Calculated properties

When BaEr2CoO5 (Immm) is calculated with PET-OMat-S (machine-learned potential), the unit-cell volume is 249.0 Å³ and the number of atoms in the cell is 18.

We ran vdW-DF-cx on D022 VNi3 and found that its unit-cell volume is 86.56 Å³ and its number of formula units Z is 2.

We ran DFT (PBEsol) on monoclinic Ba2SrAl2O6 (C2/m, monoclinic) and found that its unit-cell volume (22 atoms) is 365.0 Å³ and its volume per atom is 16.59 Å³.

When rhombohedral RbK2TbCl6 (R3, rhombohedral) is calculated with DFT (r2SCAN), the unit-cell volume (hexagonal axes) is 2002 Å³ and the number of formula units Z is 6.

When gamma-Ni is calculated with DFT (PBE), the unit-cell volume (4 atoms) is 43.46 Å³ and the volume per atom is 10.86 Å³.

When monoclinic S2N2 (P2_1/c, monoclinic) is calculated with HSE06+D3, the unit-cell volume is 131.7 Å³, the number of formula units Z is 2 and the volume per atom is 16.46 Å³.

When alpha-CoI2 (P-3m1, trigonal) is calculated with DFT (PBE), the unit-cell volume (3 atoms) is 96.69 Å³.

We ran DFT (r2SCAN) on orthorhombic Li2Ni6RhH9 (Immm, orthorhombic) and found that its unit-cell volume is 235.8 Å³, its number of atoms in the cell is 36 and its volume per atom is 6.550 Å³.

We ran hybrid DFT (HSE06) on La3Rh2In2Ga (Amm2) and found that its unit-cell volume is 400.3 Å³ and its number of atoms in the cell is 16.

We ran hybrid DFT (HSE06) on orthorhombic VNi5 (Cmmm, orthorhombic) (remark: doubtful: the cells may be in different spin or electronic states, so their differences needn't come from the stated change) and found that its unit-cell volume (12 atoms) is 128.1 Å³.

When monoclinic Au2TaF3 (C2/m, monoclinic) is calculated with DFT (r2SCAN), the unit-cell volume is 1001 Å³ and the number of formula units Z is 10.

When P-AuBr is calculated with HSEsol, the unit-cell volume is 233.0 Å³ and the number of atoms in the cell is 8.

We ran DFT (PBEsol) on trigonal ordered ZnS0.75Se0.25 (P3m1, trigonal) and found that its unit-cell volume is 160.1 Å³, its number of atoms in the cell is 8 and its volume per atom is 20.01 Å³.

When monoclinic ZrSn3S8 (C2/m, monoclinic) is calculated with MACE-MPA-0+D3(BJ) (machine-learned potential), the unit-cell volume (24 atoms) is 531.7 Å³.

When orthorhombic SrMo2O5 (Pmmm, orthorhombic) is calculated with DFT (r2SCAN), the unit-cell volume is 231.7 Å³ and the number of formula units Z is 2.

When CaLa (P4/nmm) is calculated with MACE-MPA-0 (machine-learned potential), the unit-cell volume is 158.9 Å³ and the number of formula units Z is 2.

When BaIn (Cmmm) is calculated with DFT (r2SCAN), the unit-cell volume is 302.2 Å³ and the number of atoms in the cell is 8.

We ran MACE-MPA-0 (machine-learned potential) on FeCo2PtN (P4/mmm) and found that its unit-cell volume (5 atoms) is 54.27 Å³.

We ran DFT (r2SCAN) on cubic KSi (I-43m, cubic) and found that its unit-cell volume is 883.5 Å³ and its number of atoms in the cell is 16.

When antifluorite K2O is calculated with MS2, the unit-cell volume (12 atoms) is 259.4 Å³ and the volume per atom is 21.62 Å³.

When cubic NiAlP (F-43m, cubic) is calculated with r²SCAN-L, the unit-cell volume (12 atoms) is 161.7 Å³.

We ran PET-OMAD-S (machine-learned potential) on rhombohedral Ni3In2 (R-3m, rhombohedral) and found that its unit-cell volume (hexagonal axes, 30 atoms) is 446.3 Å³.

We ran DFT (r2SCAN) on Cu3Ru4O12 (Im-3) and found that its unit-cell volume is 395.6 Å³ and its number of formula units Z is 2.

We ran r²SCAN+rVV10 on tetragonal CoNiHg2 (P4/mmm, tetragonal) (remark: not the ground state) and found that its unit-cell volume is 61.10 Å³ and its number of atoms in the cell is 4.

When Cd2OSe (Pnma) is calculated with r²SCAN+rVV10, the unit-cell volume (16 atoms) is 318.0 Å³ and the volume per atom is 19.87 Å³.

We ran HISS on rhombohedral Sr3VAsO8 (R3m, rhombohedral) and found that its unit-cell volume (hexagonal axes) is 539.5 Å³ and its number of atoms in the cell is 39.

We ran DFT (PBE) on cubic ordered Ba0.5Ca0.5 (Pm-3m, cubic) and found that its unit-cell volume (2 atoms) is 105.8 Å³.

We ran B3LYP on triclinic Cu8TiSn3S12 (P1, triclinic) and found that its unit-cell volume is 506.9 Å³ and its number of formula units Z is 1.

We ran DFT (PBE) on cubic Na6CdCl8 (Fm-3m, cubic) and found that its unit-cell volume (Z = 4) is 1470 Å³.

We ran r²SCAN+rVV10 on chalcopyrite CuAlTe2 and found that its unit-cell volume is 432.3 Å³, its number of atoms in the cell is 16 and its volume per atom is 27.02 Å³.

When rhombohedral MgSiO3 (R3c, rhombohedral) is calculated with TPSS, the unit-cell volume (hexagonal axes, 30 atoms) is 254.7 Å³ and the volume per atom is 8.489 Å³.

When hexagonal Sr2AuGa3 (P-6m2, hexagonal) is calculated with DFT-LDA, the unit-cell volume is 143.4 Å³ and the number of formula units Z is 1.